First-principles data

compound  space group  theory  remark  result
TlCaI$_3$  No. 11  r2SCAN+rVV10+SOC  -  unit-cell volume (Z = 2) 407.8 Å³
Al$_2$NiY  No. 63  DFT (r2SCAN)  -  unit cell volume (Z = 4) 283.4 Å³
Mn$_6$PdFe$_2$  No. 12  SevenNet-0 (machine-learned potential)  not the ground state  volume of the unit cell (18 atoms) 206.7 Å³; volume per atom 11.48 Å³
CuAl5  P2/m  EAM (force field)  -  volume of the unit cell (Z = 1) 95.19 Å³
Ni$_3$Sr$_2$Sb$_4$  No. 115  PET-OMat-S (machine-learned potential)  -  volume of the unit cell 210.6 Å³; number of atoms in the cell 9; volume per atom 23.40 Å³
Mo$_4$TaNb$_3$  No. 123  r2SCAN+SOC  -  unit cell volume (8 atoms) 133.3 Å³; volume per atom 16.66 Å³
Cd$_2$SrAs$_2$  No. 164  MACE-MPA-0 (machine-learned potential)  -  unit cell volume (5 atoms) 132.3 Å³
CoSi2  C2/m  OFR2  -  unit-cell volume (12 atoms) 148.9 Å³; volume per atom 12.41 Å³
RbF  No. 225  DFT (PBE)  -  conventional cell volume 191.8 Å³; number of atoms in the cell 8; volume per atom 23.97 Å³
CdI2-type FeI$_2$  -  rev-vdW-DF2  -  unit cell volume (Z = 1) 89.94 Å³
BiCl$_3$  No. 221  PET-MAD-S 1.6 (machine-learned potential)  -  volume of the conventional unit cell 157.5 Å³; number of formula units Z 1
PtNiCo$_2$Zr$_8$  No. 89  AM05  -  unit-cell volume (12 atoms) 217.5 Å³; volume per atom 18.13 Å³
NbTa$_2$S$_4$  No. 6  DFT (r2SCAN)  -  cell volume V 270.6 Å³; number of formula units Z 2
ScSbSe3  R3m  PET-OMAD-S (machine-learned potential)  -  unit cell volume (hexagonal axes) 369.3 Å³; number of atoms in the cell 15
InIr$_2$Sr$_8$  No. 12  DFT (r2SCAN)  -  volume of the unit cell (22 atoms) 800.4 Å³
chalcopyrite AgGaS2  I-42d  DFT (PBEsol)  -  cell volume 334.8 Å³; number of atoms in the cell 16
V3Co7  C2/m  r2SCAN+rVV10  -  unit cell volume (Z = 2) 212.6 Å³
NbAs  No. 225  DFT (LDA)  -  conventional cell volume 138.9 Å³; number of atoms in the cell 8
AlGa$_3$P$_4$  No. 25  PET-OMat-S (machine-learned potential)  -  unit cell volume (8 atoms) 167.0 Å³
GaLiO$_2$  No. 122  hybrid DFT (HSE06)  -  unit cell volume (16 atoms) 172.3 Å³
Ag$_3$Pt$_4$  No. 139  SevenNet-l3i5 (machine-learned potential)  -  cell volume V 231.5 Å³; number of formula units Z 2; volume per atom 16.54 Å³
Ge$_2$O$_7$S  No. 31  r2SCAN+rVV10  -  conventional cell volume 280.8 Å³; number of formula units Z 2
NaNdTi2O6  Cmcm  DFT (r2SCAN)  -  volume of the conventional unit cell (Z = 4) 453.2 Å³
SnCo$_8$Sc$_3$  No. 156  DFT (r2SCAN)  -  volume of the conventional unit cell 165.4 Å³; number of formula units Z 1; volume per atom 13.78 Å³